Computed values

crystal; method; theoretical VBM–CBM gap [eV]; observed
spinel CuV2S4; SCAN; 0.0; band gap = 0 eV (spinel, a metal, no gap)